First-principles data

r2SCAN predicts that Ti2Mn4Ge3C3 (No. 15) has a Ti 3d orbital occupancy per atom of 2.9, a mean energy of the filled titanium 3d states measured from the Fermi level of -2.99 eV, a Mn 3d orbital occupancy per atom of 5.6, a mean energy of the filled manganese 3d states measured from the Fermi level of -2.96 eV, a Ge 4s orbital occupancy per atom of 1.5 and a mean energy of the filled germanium 4s states measured from the Fermi level of -8.98 eV.